Calculated properties

Crystal; Space group; System; Functional; Result
Y3GeN2; P63/mmc; -; DFT-HSE06; calculated band gap 0.00 eV
orthorhombic Mg2Li2SiTeS4; Imm2, No. 44; -; DFT-r2SCAN; net magnetic moment 0.00 μB per atom
Cu2CdSnTeSe3; Cm; (20-1) surface, ending in Cu2TeSe over Sn; r²SCAN+rVV10; work function 5.45 eV
LiCa3SbO6; R-3c; -; DFT-r2SCAN; isochoric specific heat at 298 K 0.635 J/(g K)